First-principles data

BaSrSeSO8 [P3m1]
functional: MACE-MPA-0 (machine-learned potential)
remark: doubtful: the cell and its end members may not have kept one structure
alloy formation enthalpy from the P-3m1 parent compounds BaSrS2O8 and BaSrSe2O8: 6.988 meV per atom